DFT results

formula  space group  system  theory  remark  result
crystalline Nb3Be/a-HfO2 gate stack, interfacial oxygen 7 nm⁻²  -  -  r2SCAN with HSE06 band edges  a learned potential made the glass; doubtful  hole barrier 4.117 eV
Ca3Mg3In2Ga  P-62m  -  r²SCAN  -  width of hyperbolic range 0.00 eV; mean interband ε2 from 800 to 2500 nm 28
PdP3O9  P-1  -  r²SCAN  -  net moment 0.08 μB/atom
CaTi2O5  Pbam  (100) slab, terminated by 2 O over Ca and TiO2, from the bulk band edges  r²SCAN  -  surface ionization energy 7.33 eV
Ti2V2Pd  I4/mmm  -  r²SCAN  -  resistivity times mean free path along worst axis 23.5 ×10⁻¹⁶ Ω m²
RbOH  Cmc21  (110) surface, ending in H over O  r²SCAN  -  outer atoms move out from slab middle (H) 0.35 Å
Ga1.5Rh0.5Se3  Cc  random mixed crystal  r²SCAN  The cell didn't keep the structure that is given, since its atoms moved up to 1.0 Å from their sites, so its values are those of a distorted form  volume 24.5 Å³/atom
K2Fe2CrSe4  C2/m  -  r²SCAN  -  energy above hull 41 meV/atom; cohesive energy 3.61 eV/atom; density 4.38 g/cm³
La4TiO4Se4  C2/m  electrons  r2SCAN + SOC  The undoped crystal's own electrons and holes change the coefficient by 10 μV/K or more up to 10¹⁸ per cm³ at 600 K and up to 10¹⁹ at 900 K, and the second set's often at heavier doping and lower temperature too. Those values hang on the gap, and on giving electrons and holes the same relaxation time. r2SCAN usually makes a gap too narrow. HSE06 gives these bands a gap of 1.42 eV  Seebeck coefficient at 600 K (doping 1e+19 per cm³) -447 μV/K; Seebeck coefficient at 600 K (doping 1e+20 per cm³) -246 μV/K; Seebeck coefficient at 600 K (doping 1e+21 per cm³) -29 μV/K
hexagonal CoNiP  P-62m  -  r²SCAN  -  field gradient Vzz (Co) 1.55 ×10²¹ V/m²; field gradient's asymmetry (Co) 0.58; quadrupole coupling size (Co) 15.7 MHz; highest NQR line (Co) 3.25 MHz; field gradient Vzz (Ni) 2.55 ×10²¹ V/m²; field gradient's asymmetry (Ni) 0.70
NaAc(CO3)2  Pmc2_1  -  r²SCAN  -  elastic constant (C44) 32.2 GPa; elastic constant (C55) 31.2 GPa; elastic constant (C66) 20.6 GPa
Hf2Hg  I4/mmm  (101) slab, terminated by a half layer of Hg over Hf  r²SCAN  -  work function 3.91 eV
Sc2N  P-3m1  -  HSE  -  elastic constant C44 -0.02 GPa
Hf3Zr3CrBi2  P-62m  -  r²SCAN  -  mean spins with what they induce (Cr) 2.6 μB
Mn2MoO6  P-1  -  r2SCAN+U  -  volume 11.1 Å³/atom
ZrVAl6  P4/mmm  -  r²SCAN  -  magnetisation 0.012 T; spin polarisation at Fermi level -7 %
NbNi4Zn  F-43m  -  r²SCAN  -  nearest neighbours (Ni–Ni) 2.33 Å; nearest neighbours (Nb–Ni) 2.74 Å; nearest neighbours (Ni–Zn) 2.74 Å
YNiCu2Ga  Imm2  -  r²SCAN  -  absorption of a small sphere in water (400 to 700 nm) 22 μm²/μm³; absorption of a small sphere in water (700 to 1350 nm) 4.1 μm²/μm³
Sn2SiS4  Pnma  -  r²SCAN  -  net moment 0.00 μB/atom
Hf2RuPdBi2  I-42d  point defect C_Bi, growth conditions giving the lowest defect formation energy  r2SCAN with HSE06 band edges  further charges may be stable  formation energy with Fermi level in mid gap 6.64 eV
La2RhGa12  P4/nbm  -  r²SCAN  -  volume 19.4 Å³/atom
Co2Ni8Ge  C2/m  -  r2SCAN + SOC  -  spin magnetisation 0.80 T
TiIrCo4  F-43m  +2.4% strain along the [001] axis, no transverse cell relaxation  GGA-PBEsol  -  net moment 1.00 μB/atom
antiperovskite Ca3PbO  Pm-3m  (110) slab, terminated by a half layer of Ca over CaPbO, from the bulk band edges  HSE  -  surface ionization energy 1.87 eV